DFT results

YIn2Sn2 (Cmcm)
functional: r²SCAN
ρλ along the worst axis: 23.1 ×10⁻¹⁶ Ω m²

Ta2MnRu (Fm-3m)
functional: RPA@PBEsol
remark: doubtful: it includes the strain energy of another functional's geometry
enthalpy of formation: -0.27 eV atom⁻¹

VNO (P21/c), on the lattice of NbNO
functional: HSE
theoretical band gap: 1.36 eV

Cu3NbSeS3 (R3m), positive charge carriers (holes)
functional: HSE06 with spin–orbit coupling
maximum power factor divided by relaxation time at 300 K: 13 ×10¹⁰ W/(m K² s)
maximum power factor divided by relaxation time at 600 K: 36 ×10¹⁰ W/(m K² s)
maximum power factor divided by relaxation time at 900 K: 54 ×10¹⁰ W/(m K² s)

Nb3TeI7 (P3m1), iodine vacancy (V_I), site 3d at 0.5 0.5 0.22
functional: r2SCAN+rVV10 with HSE06 band edges
(+1/0) CTL above the VBM: 1.04 eV
donor ionization energy (+1/0): 0.13 eV

CuZnSi4O10 (P4/ncc)
functional: HSE
theoretical E_g^dir: 4.37 eV

Im-3m Mo(100) on Im-3m Fe(100)
functional: r2SCAN+rVV10
ideal work of separation (W_sep): 4.08 J/m²
minimum atom–atom distance between film and substrate: 2.37 angstrom
contact potential difference (CPD): 0.0235 eV

C2H6KN4O4P (Fdd2)
functional: r2SCAN+rVV10
electron mass parallel to the a-axis: 5.9 m_0
conduction-band effective mass along b: 9.9 m_0